First-principles data

| formula | space group | method | volume-specific absorption cross-section σ_abs/V of a small sphere in H₂O (400–700 nm) [μm²/μm³] | volume-specific absorption cross-section σ_abs/V of a small sphere in H₂O (700–1350 nm) [μm²/μm³] |
|---|---|---|---|---|
| LaY2AcSe4 | P2/m | r2SCAN+rVV10 | 47 | 8.6 |
| Pd5PtAu2 | Pbam | DFT (r2SCAN) | 18 | 3.4 |